Simulation summary

At the AM05 level, CaZn3In4N4 (I4mm) (remark: doubtful: it includes the strain energy of another functional's geometry) shows an alloy formation enthalpy from the P4/nmm parent compounds CaInN and ZnInN of 109.8 meV/atom.